We ran r²SCAN on WPt6Cu (P4/mmm, No. 123) and found that its elastic constant (C11) is 420 GPa, its elastic constant (C12) is 160 GPa, its elastic constant (C13) is 224 GPa, its elastic constant (C33) is 397 GPa, its elastic constant (C44) is 146 GPa and its elastic constant (C66) is 67.7 GPa. When TiTaO4 (P21/c) is calculated with r²SCAN+U, the elastic constant (C44) is 148 GPa, the elastic constant (C55) is 92.2 GPa, the elastic constant (C66) is 185 GPa, the elastic constant (C15) is 16.4 GPa, the elastic constant (C25) is -27.4 GPa and the elastic constant (C35) is 0.4 GPa. We ran r²SCAN+rVV10 on Ba2CuZn (P6_3/mmc, No. 194) and found that its elastic constant (C11) is 30.1 GPa, its elastic constant (C12) is 22.0 GPa, its elastic constant (C13) is 7.9 GPa, its elastic constant (C33) is 19.6 GPa and its elastic constant (C44) is 3.3 GPa. We ran r²SCAN on LaPtZnGa2 (Imm2) and found that its elastic constant (C44) is 44.0 GPa, its elastic constant (C55) is 40.6 GPa and its elastic constant (C66) is 28.0 GPa.